{"compound": "Co2Fe3Ni", "space_group": "P2/m", "method": "r2SCAN", "remark": "doubtful: it relaxed to a cell whose proportions differ from the given one's by over 8%", "conventional cell volume [Å³]": 68.56, "number of formula units Z": 1}
{"compound": "CoO6Sr3Zn", "space_group": "R-3c", "method": "r2SCAN", "conventional cell volume (hexagonal axes, 66 atoms) [Å³]": 848.1, "volume per atom [Å³]": 12.85}
{"compound": "O7Tl4V2", "space_group": "P-3m1", "method": "r2SCAN", "conventional cell volume [Å³]": 237.8, "number of atoms in the cell": 13}
{"compound": "B4Os5Zn", "space_group": "P3m1", "method": "PBE", "conventional cell volume [Å³]": 225.6, "number of formula units Z": 2, "volume per atom [Å³]": 11.28}
{"compound": "CdPbS3Sn", "space_group": "P3m1", "method": "HSE06", "conventional cell volume (6 atoms) [Å³]": 142.5, "volume per atom [Å³]": 23.76}
{"compound": "BrCdHgS", "space_group": "Cmmm", "method": "PBE", "conventional cell volume (Z = 8) [Å³]": 944.0}
{"compound": "Br4K2Pt", "space_group": "P4/mmm", "method": "r2SCAN+rVV10", "conventional cell volume [Å³]": 227.4, "number of atoms in the cell": 7, "volume per atom [Å³]": 32.48}
{"compound": "BeBi2TiO6", "space_group": "P4mm", "method": "PBE+D3(BJ)", "conventional cell volume (10 atoms) [Å³]": 120.5}
{"compound": "BaSrNiBiO6", "space_group": "I-4m2", "method": "r2SCAN", "conventional cell volume [Å³]": 264.9, "number of formula units Z": 2}
{"compound": "MgSi2C2O", "space_group": "R3m", "method": "r2SCAN", "conventional cell volume (hexagonal axes, Z = 3) [Å³]": 183.8}
{"compound": "NbRb3S2Se2", "space_group": "Fmm2", "method": "r2SCAN+rVV10", "conventional cell volume [Å³]": 1074, "number of atoms in the cell": 32}
{"compound": "S4Tm2Yb", "space_group": "Pnma", "method": "r2SCAN", "conventional cell volume (Z = 4) [Å³]": 628.0}
{"compound": "Mo2S8SnTi", "space_group": "C2/m", "method": "PET-OMat-S (machine-learned potential)", "conventional cell volume (24 atoms) [Å³]": 505.8}
{"compound": "AuBa2O4Tl", "space_group": "P4/mmm", "method": "LDA", "conventional cell volume (8 atoms) [Å³]": 151.9}
{"compound": "Li2Na2P2Sr", "space_group": "R-3m", "method": "MACE-MPA-0 (machine-learned potential)", "conventional cell volume (hexagonal axes, 21 atoms) [Å³]": 442.4}
{"compound": "CGd3", "space_group": "Immm", "method": "r2SCAN", "conventional cell volume (Z = 2) [Å³]": 212.2}